crystal	space group	functional	highest phonon frequency [cm-1]	mean phonon frequency [cm-1]	Debye temperature of the mean phonon frequency [K]	widest phonon gap [cm-1]	zero point energy [meV/atom]	isochoric specific heat at 298 K [J/(g K)]
Ag6TeO6	R-3	r2SCAN meta-GGA	638	251	481	37	46.7	0.316